Simulation summary

- Ti2NbGe2 in P4/mbm, #127: r2SCAN reflectivity (450 nm) 48 %, reflectivity (550 nm) 49 %, reflectivity (633 nm) 50 %, reflectivity (650 nm) 50 %